[r2SCAN] BaCu6As2 in P4/mmm: 450 nm reflectance = 41 %, 550 nm reflectance = 48 %, 633 nm reflectance = 47 %, 650 nm reflectance = 46 %
[r2SCAN] La2CuSi3 in Fmmm: 450 nm reflectance = 43 %, 550 nm reflectance = 44 %, 633 nm reflectance = 49 %, 650 nm reflectance = 51 %
[r2SCAN+rVV10] Ba2La4Sb3O2 in I4/mmm: 450 nm reflectance = 35 %, 550 nm reflectance = 29 %, 633 nm reflectance = 23 %, 650 nm reflectance = 24 %
[r2SCAN] V-Ir-Pt compound VIr2Pt in P4/mmm: 450 nm reflectance = 68 %, 550 nm reflectance = 67 %, 633 nm reflectance = 66 %, 650 nm reflectance = 65 %